- CuGeAsTe [Pmn2₁], temperature: 300: DFT-HSE06 four-phonon scattering fraction for heat-carrying phonons at 300 K (BTE, HSE06) 12.2 %, MFP below which phonons contribute 50% of κ_lat at 300 K (HSE06, BTE) 100.4 nm
- NaSc₅Ni₄Bi₄Te₂ [P3m1], temperature: 300: DFT-HSE06 four-phonon scattering fraction for heat-carrying phonons at 300 K (BTE, HSE06) 7.0 %, MFP below which phonons contribute 50% of κ_lat at 300 K (HSE06, BTE) 31.8 nm